When GaIn3S2Te4 (No. 1) is calculated with PET-OMat-S (machine-learned potential), the volume of the conventional unit cell is 342.9 Å³, the number of formula units Z is 1 and the volume per atom is 34.29 Å³. We ran PBE on Ni3FeHf2 (No. 194) and found that its volume of the conventional unit cell (Z = 2) is 164.4 Å³ and its volume per atom is 13.70 Å³.